Computed values

At the GGA-PBEsol level, Mg3AgCu2 (P-3m1) shows a lowest optical phonon at the zone centre (negative if imaginary) of 79.70 cm⁻¹, a resistivity from phonons at 300 K (in the basal plane) of 4.298 μΩ cm, a resistivity from phonons at 300 K (along c) of 4.448 μΩ cm, an electron-phonon coupling constant λ of 0.263 and an electrons' mean free path at 300 K of 21.06 nm.
According to r²SCAN, rhombohedral ScHfNb2C4 (R-3m, #166) has a volume of 12 Å³ per atom.